First-principles data

Compound & Space group & Case & Method & Remark & Result & expt. \\
\hline
Al1 B1 V1 & #63 & - & r²SCAN & - & unscreened plasma energy of free electrons 3.98 eV; least unscreened plasma energy over polarisations 1.88 eV; lowest plasmon 20.99 eV; sunlight absorbed by an opaque piece 49 %; daylight through a 10 nm film 19 %; width of hyperbolic range 0.40 eV & - \\
Ac2 Br2 Ge1 & #166 & - & r²SCAN+rVV10 & - & distance to the next valence band 0.00 eV & - \\
Ga4 In1 Te7 & #31 & - & r²SCAN+rVV10 & - & electrons per atom (filled shells, In 5s) 1.6; band centre from the valence band top (filled shells, In 5s) -3.87 eV; electrons per atom (filled shells, In 5p) 1.4; electrons per atom (filled shells, Ga 4s) 1.2; band centre from the valence band top (filled shells, Ga 4s) -7.10 eV; electrons per atom (filled shells, Ga 4p) 1.9 & - \\
Ga2 Pd2 Y1 & #139 & - & r²SCAN & - & plasma frequency 5.12 eV; rms Fermi velocity 5.25 ×10⁵ m/s; resistivity times mean free path 10.7 ×10⁻¹⁶ Ω m²; lowest plasma frequency 5.00 eV; highest plasma frequency 5.36 eV; resistivity times mean free path along best axis 10.0 ×10⁻¹⁶ Ω m² & - \\
wurtzite BeS & P63mc & - & PBEsol & - & calculated smallest direct gap 5.017 eV & - \\
Al8 Ni7 Sr1 & #194 & - & r²SCAN & - & formation energy -0.59 eV per atom & - \\
Fe3 Ir1 Nb2 & #194 & - & r²SCAN & - & net magnetic moment 0.00 μB per atom & - \\
Ruddlesden-Popper Sr$_{2}$HfO$_{4}$ & #139 & - & evGW0 & - & calculated band gap 6.16 eV & - \\
Fe2 Ga1 Zr6 & #71 & - & r²SCAN & - & states at the Fermi level 0.88 per eV per atom & - \\
gamma′-Ni3Al & Pm-3m & - & revPBE & - & net magnetic moment 0.19 μB per atom & saturation moment per atom 0.0575 μB (L12) \\
Ag2 B2 Se3 Te1 & #5 & - & r²SCAN & - & mean electron effective mass 0.27 electron masses & - \\
Al2 F9 Mo1 & #164 & - & r²SCAN+U & - & net magnetic moment 0.00 μB per atom & - \\
alpha-ThNi$_{2}$P$_{2}$ & - & - & r²SCAN & - & mean Bader basin volume (Th) 20.4 Å³; mean Bader basin volume (Ni) 11.9 Å³; mean Bader basin volume (P) 17.5 Å³ & - \\
MgPb2SnS4 & P2/m & -1.2% uniaxial strain along [100] & SCAN & - & volume 23.5 Å³ per atom & - \\
Ga1 Nb1 Pt1 & #216 & - & r²SCAN & - & vibrational free energy (50 K) 32 meV/atom; vibrational free energy (100 K) 29 meV/atom; vibrational free energy (200 K) 11 meV/atom; vibrational free energy (298 K) -17 meV/atom; vibrational free energy (600 K) -146 meV/atom; vibrational free energy (1000 K) -376 meV/atom & - \\
Ba1 O8 Sn1 V2 & #164 & - & BEEF-vdW & - & lowest optical phonon at the zone centre (negative if imaginary) -55.84 cm⁻¹ & - \\
Rh3 Ti1 & #221 & - & RPA@r²SCAN & - & formation energy -0.63 eV per atom & - \\
rocksalt MnO & #225 & - & HSE06 & not the ground state & net magnetic moment 2.49 μB per atom & - \\
RhSbP & P21/c & Ge on P's site, in the growth that favours it most & r²SCAN with HSE06 band edges & - & formation energy with Fermi level in mid gap 0.37 eV & - \\
CaMg$_{2}$As$_{2}$(0001) (P-3m1)/CaMoO$_{4}$(001) (I4$_{1}$/a) heterointerface & - & - & r²SCAN+rVV10 with HSE06 band edges & - & valence offset (film less substrate) 4.47 eV; conduction offset (film less substrate) 1.49 eV & - \\
Cr1 N1 O9 Rb1 U1 & #14 & - & r²SCAN & - & electron density of states mass 13 m_e; effective density of conduction states at 300 K 1.2e+21 per cm³; distance to the next conduction band 0.00 eV; hole mass 9.1 m_e; hole density of states mass 6.1 m_e; effective density of valence states at 300 K 3.8e+20 per cm³ & - \\
Li2ZnGeO4 & Pc & - & r²SCAN & - & density 4.16 g/cm³; energy above competing phases -35 meV/atom; cohesive energy 4.53 eV/atom & - \\
Rb2SnAsH & P21/m & 119Sn Mössbauer spectrum & r²SCAN+rVV10 & - & isomer shift against CaSnO3 or SnO2 (Sn) 2.18 mm/s; quadrupole splitting (Sn) 1.51 mm/s; field gradient Vzz (Sn) -18.1 ×10²¹ V/m²; field gradient's asymmetry (Sn) 0.16 & - \\
Cr1 Mn1 Ti1 V1 & #99 & - & r²SCAN & - & field gradient Vzz (Ti) -0.95 ×10²¹ V/m²; field gradient's asymmetry (Ti) 0.00; quadrupole coupling size (Ti) 5.65 MHz; highest NQR line (Ti) 1.21 MHz; field gradient Vzz (V) -0.11 ×10²¹ V/m²; field gradient's asymmetry (V) 0.00 & - \\